Crystal, Symmetry, Theory, Result
Mn3Cr2Nb(PO4)6, "P1, No. 1", r2SCAN+U, shear modulus 47.8 GPa; Young's modulus 127 GPa; Poisson ratio 0.33; density 3.54 g/cm³; hydrostatic bulk modulus 116 GPa; universal anisotropy index 0.31
SiAsS, "Pnma, No. 62", r²SCAN, shear modulus 23 GPa; Young's modulus 56 GPa